Calculations on ScReB2 in Pnma, No. 62 with r2SCAN yield an RMS Fermi velocity vF,rms of 2.74 10⁵ m/s.
Calculations on BiPt2O4 in I4_1/a, No. 88 with r2SCAN yield an RMS Fermi velocity vF,rms of 3.21 10⁵ m/s.
With r2SCAN, we obtain for Cs2Rh2AuBi2 in I4/mmm, No. 139 an RMS Fermi velocity vF,rms of 5.51 10⁵ m/s and an intermediate plasma frequency ωp normalized to the smallest ωp of 2.0.
With r2SCAN, we obtain for Mn2Fe2N in P4/mmm, No. 123 an RMS Fermi velocity vF,rms of 2.93 10⁵ m/s and an ωp↑² − ωp↓² (↑ majority spin, ↓ minority spin) of -2.7 eV².
With r2SCAN, we obtain for W2Mn2Al11 in P-1, No. 2 an RMS Fermi velocity vF,rms of 3.50 10⁵ m/s.
Calculations on AgMo6S8 in R-3 with r2SCAN yield an RMS Fermi velocity vF,rms of 2.03 10⁵ m/s and a maximum-to-minimum plasma frequency ratio of 1.22.
With r2SCAN, we obtain for KMnSe2 in I-4m2 an RMS Fermi velocity vF,rms of 3.83 10⁵ m/s and an ωp↑² − ωp↓² (↑ majority spin, ↓ minority spin) of 5.8 eV².
With r2SCAN, we obtain for antiperovskite SrPt3P an RMS Fermi velocity vF,rms of 4.62 10⁵ m/s.
With r2SCAN, we obtain for BaIrB in Cmce, No. 64 an RMS Fermi velocity vF,rms of 2.86 10⁵ m/s.
With r2SCAN, we obtain for Ca2Hg in Pnma an RMS Fermi velocity vF,rms of 3.54 10⁵ m/s and a maximum-to-minimum plasma frequency ratio of 1.79.
Calculations on KWO3 in Pm-3m, No. 221 with r2SCAN yield an RMS Fermi velocity vF,rms of 8.18 10⁵ m/s.
With r2SCAN, we obtain for Sr2C2I in C2/c, No. 15 an RMS Fermi velocity vF,rms of 3.19 10⁵ m/s and an intermediate plasma frequency ωp normalized to the smallest ωp of 1.7.
With r2SCAN, we obtain for TaNb4Te4 in I4/m an RMS Fermi velocity vF,rms of 2.42 10⁵ m/s.
With r2SCAN, we obtain for ScRuP in Pnma, No. 62 an RMS Fermi velocity vF,rms of 3.00 10⁵ m/s.
With r2SCAN, we obtain for YIrB2 in Pnma an RMS Fermi velocity vF,rms of 2.59 10⁵ m/s.
With r2SCAN, we obtain for Ni3Sb in Pmmn, No. 59 an RMS Fermi velocity vF,rms of 4.12 10⁵ m/s and a maximum-to-minimum plasma frequency ratio of 1.39.